Within r²SCAN, Sc2Mn3Fe in Cmcm is found to have an energy above hull of 70 meV/atom, a cohesive energy of 3.81 eV/atom, a states at Fermi level of 0.53 per eV per atom, an unenhanced Sommerfeld coefficient of 7.50 mJ/(mol K²) and a density of 5.38 g/cm³. Within r²SCAN, Zr2Ni15Zn2 in R-3m is found to have an energy above hull of 67 meV/atom, a cohesive energy of 4.61 eV/atom, a states at Fermi level of 0.82 per eV per atom, an unenhanced Sommerfeld coefficient of 36.5 mJ/(mol K²) and a density of 8.70 g/cm³. Within r²SCAN, Lu3Ru in Pnma is found to have an energy above hull of 0.0 meV/atom, a cohesive energy of 5.19 eV/atom, a states at Fermi level of 0.53 per eV per atom, an unenhanced Sommerfeld coefficient of 5.00 mJ/(mol K²) and a density of 10.72 g/cm³. Within r²SCAN, LuCoGe2 in Cmcm is found to have an energy above hull of 51 meV/atom, a cohesive energy of 4.72 eV/atom, a states at Fermi level of 0.40 per eV per atom, an unenhanced Sommerfeld coefficient of 3.80 mJ/(mol K²) and a density of 9.32 g/cm³. Ni4IrCu4 in I4/mmm was studied in r²SCAN, where its energy above hull equals 83 meV/atom, its cohesive energy equals 4.51 eV/atom, its states at Fermi level equals 1.06 per eV per atom, its unenhanced Sommerfeld coefficient equals 22.50 mJ/(mol K²), its density equals 11.04 g/cm³ and its formation energy with spin-orbit coupling equals 0.072 eV/atom. Within r²SCAN, Sc3IrGa3 in C2/m is found to have an energy above hull of 42 meV/atom, a cohesive energy of 4.74 eV/atom, a states at Fermi level of 0.52 per eV per atom, an unenhanced Sommerfeld coefficient of 8.61 mJ/(mol K²), a density of 6.75 g/cm³ and a formation energy with spin-orbit coupling of -0.776 eV/atom. Within r²SCAN, Ca4Mg3Au in P4/mmm is found to have an energy above hull of 67 meV/atom, a cohesive energy of 2.37 eV/atom, a states at Fermi level of 0.76 per eV per atom, an unenhanced Sommerfeld coefficient of 14.40 mJ/(mol K²), a density of 3.07 g/cm³ and a formation energy with spin-orbit coupling of -0.262 eV/atom. MgTiAg2 in Fm-3m was studied in r²SCAN, where its energy above hull equals 117 meV/atom, its cohesive energy equals 3.05 eV/atom, its states at Fermi level equals 0.55 per eV per atom, its unenhanced Sommerfeld coefficient equals 5.16 mJ/(mol K²) and its density equals 6.82 g/cm³. Y8IrGe3Te4 in R-3m was studied in r2SCAN+rVV10, where its energy above hull equals 50 meV/atom, its cohesive energy equals 5.38 eV/atom, its states at Fermi level equals 0.39 per eV per atom, its unenhanced Sommerfeld coefficient equals 14.7 mJ/(mol K²), its density equals 6.24 g/cm³ and its formation energy with spin-orbit coupling equals -1.334 eV/atom. Ba5Si6 in Cmmm was studied in r²SCAN, where its energy above hull equals 13 meV/atom, its cohesive energy equals 3.98 eV/atom, its states at Fermi level equals 0.45 per eV per atom, its unenhanced Sommerfeld coefficient equals 11.8 mJ/(mol K²) and its density equals 4.35 g/cm³. Within r²SCAN, D8₈ Mn5Si3 is found to have an energy above hull of 0.0 meV/atom, a cohesive energy of 4.15 eV/atom, a states at Fermi level of 0.35 per eV per atom, an unenhanced Sommerfeld coefficient of 6.64 mJ/(mol K²) and a density of 5.89 g/cm³. In the lab, Mn5Si3 (P63/mcm) shows a density of 5.985 g/cm³ (X-ray). SrCaSb2As2 in Pm was studied in r2SCAN+rVV10, where its energy above hull equals 31 meV/atom, its cohesive energy equals 3.49 eV/atom, its states at Fermi level equals 0.27 per eV per atom, its unenhanced Sommerfeld coefficient equals 3.78 mJ/(mol K²), its density equals 5.31 g/cm³ and its formation energy with spin-orbit coupling equals -0.844 eV/atom. La4GeSbTe2 in P2/m was studied in r2SCAN+rVV10, where its energy above hull equals 5 meV/atom, its cohesive energy equals 5.22 eV/atom, its states at Fermi level equals 0.29 per eV per atom, its unenhanced Sommerfeld coefficient equals 5.52 mJ/(mol K²), its density equals 6.24 g/cm³ and its formation energy with spin-orbit coupling equals -1.621 eV/atom. Within r²SCAN, Mg2Ni2Ge in Immm is found to have an energy above hull of 57 meV/atom, a cohesive energy of 3.62 eV/atom, a states at Fermi level of 0.33 per eV per atom, an unenhanced Sommerfeld coefficient of 3.95 mJ/(mol K²) and a density of 5.25 g/cm³. Na3Ce3TiS8 in R-3m was studied in r²SCAN, where its energy above hull equals 41 meV/atom, its cohesive energy equals 4.84 eV/atom, its states at Fermi level equals 0.46 per eV per atom, its unenhanced Sommerfeld coefficient equals 16.4 mJ/(mol K²) and its density equals 3.52 g/cm³. Hf3C2Sb in P6_3/mmc was studied in r²SCAN, where its energy above hull equals 4 meV/atom, its cohesive energy equals 7.07 eV/atom, its states at Fermi level equals 0.32 per eV per atom, its unenhanced Sommerfeld coefficient equals 4.56 mJ/(mol K²), its density equals 12.04 g/cm³ and its formation energy with spin-orbit coupling equals -0.928 eV/atom. V3SiB4 in Pmmm was studied in r²SCAN, where its energy above hull equals 90 meV/atom, its cohesive energy equals 6.11 eV/atom, its states at Fermi level equals 0.42 per eV per atom, its unenhanced Sommerfeld coefficient equals 7.84 mJ/(mol K²) and its density equals 5.27 g/cm³. Sc2Sb in P4/nmm was studied in r²SCAN, where its energy above hull equals 0.0 meV/atom, its cohesive energy equals 4.43 eV/atom, its states at Fermi level equals 0.62 per eV per atom, its unenhanced Sommerfeld coefficient equals 4.41 mJ/(mol K²), its density equals 5.04 g/cm³ and its formation energy with spin-orbit coupling equals -0.898 eV/atom. Within r²SCAN, Ca3AuGa3 in C2/m is found to have an energy above hull of 38 meV/atom, a cohesive energy of 3.22 eV/atom, a states at Fermi level of 0.67 per eV per atom, an unenhanced Sommerfeld coefficient of 10.99 mJ/(mol K²), a density of 5.18 g/cm³ and a formation energy with spin-orbit coupling of -0.627 eV/atom. Within r2SCAN+rVV10, Ag4SbSe4 in C2/m is found to have an energy above hull of 69 meV/atom, a cohesive energy of 3.02 eV/atom, a states at Fermi level of 0.31 per eV per atom, an unenhanced Sommerfeld coefficient of 6.66 mJ/(mol K²), a density of 7.21 g/cm³ and a formation energy with spin-orbit coupling of -0.094 eV/atom. Within r²SCAN, CaAgAu in Pnma is found to have an energy above hull of 0.0 meV/atom, a cohesive energy of 3.37 eV/atom, a states at Fermi level of 0.36 per eV per atom, an unenhanced Sommerfeld coefficient of 2.55 mJ/(mol K²), a density of 8.53 g/cm³ and a formation energy with spin-orbit coupling of -0.581 eV/atom. Pd2SbTe3 in P-3m1 was studied in r²SCAN, where its energy above hull equals 40 meV/atom, its cohesive energy equals 3.24 eV/atom, its states at Fermi level equals 0.48 per eV per atom, its unenhanced Sommerfeld coefficient equals 6.78 mJ/(mol K²), its density equals 8.05 g/cm³ and its formation energy with spin-orbit coupling equals -0.306 eV/atom. Within r²SCAN, Co2RhIr in P4mm is found to have an energy above hull of 66 meV/atom, a cohesive energy of 5.46 eV/atom, a states at Fermi level of 1.10 per eV per atom, an unenhanced Sommerfeld coefficient of 10.40 mJ/(mol K²), a density of 13.64 g/cm³ and a formation energy with spin-orbit coupling of 0.042 eV/atom. TiCr3Pd12 in P4/mmm was studied in r²SCAN, where its energy above hull equals 0.0 meV/atom, its cohesive energy equals 4.31 eV/atom, its states at Fermi level equals 1.07 per eV per atom, its unenhanced Sommerfeld coefficient equals 40.2 mJ/(mol K²) and its density equals 10.41 g/cm³. Within r²SCAN, ScMgZn17 in R3m is found to have an energy above hull of 22 meV/atom, a cohesive energy of 1.74 eV/atom, a states at Fermi level of 0.23 per eV per atom, an unenhanced Sommerfeld coefficient of 10.5 mJ/(mol K²) and a density of 6.85 g/cm³. Within r²SCAN, Zr6Pb2O in P4/mnc is found to have an energy above hull of 124 meV/atom, a cohesive energy of 5.51 eV/atom, a states at Fermi level of 0.56 per eV per atom, an unenhanced Sommerfeld coefficient of 11.88 mJ/(mol K²), a density of 8.79 g/cm³ and a formation energy with spin-orbit coupling of -0.774 eV/atom. Within r²SCAN, Ba2PdGa3Ge4 in P-4m2 is found to have an energy above hull of 93 meV/atom, a cohesive energy of 3.69 eV/atom, a states at Fermi level of 0.31 per eV per atom, an unenhanced Sommerfeld coefficient of 7.2 mJ/(mol K²) and a density of 6.57 g/cm³. NiRh9Ir2 in P4/mmm was studied in r²SCAN, where its energy above hull equals 19 meV/atom, its cohesive energy equals 5.65 eV/atom, its states at Fermi level equals 1.11 per eV per atom, its unenhanced Sommerfeld coefficient equals 31.3 mJ/(mol K²), its density equals 13.94 g/cm³ and its formation energy with spin-orbit coupling equals -0.001 eV/atom. Ni5Ga3 in Pbam was studied in r²SCAN, where its energy above hull equals 0.0 meV/atom, its cohesive energy equals 4.33 eV/atom, its states at Fermi level equals 0.53 per eV per atom, its unenhanced Sommerfeld coefficient equals 10.00 mJ/(mol K²) and its density equals 9.08 g/cm³. Within r²SCAN, CrRh8 in I4/mmm is found to have an energy above hull of 3 meV/atom, a cohesive energy of 5.29 eV/atom, a states at Fermi level of 1.13 per eV per atom, an unenhanced Sommerfeld coefficient of 24.03 mJ/(mol K²) and a density of 11.83 g/cm³. Zr4Mo2Ga3C3 in C2/c was studied in r²SCAN, where its energy above hull equals 26 meV/atom, its cohesive energy equals 6.13 eV/atom, its states at Fermi level equals 0.32 per eV per atom, its unenhanced Sommerfeld coefficient equals 9.0 mJ/(mol K²) and its density equals 7.26 g/cm³. Within r²SCAN, Y2Pd3AgGa4 in P-4m2 is found to have an energy above hull of 50 meV/atom, a cohesive energy of 4.20 eV/atom, a states at Fermi level of 0.53 per eV per atom, an unenhanced Sommerfeld coefficient of 12.4 mJ/(mol K²) and a density of 7.87 g/cm³.